At the MACE-MPA-0+D3(BJ) (machine-learned potential) level, W2MoS3Se3 [Cm] shows a conventional cell volume of 342.0 Å³ and a number of formula units Z of 2.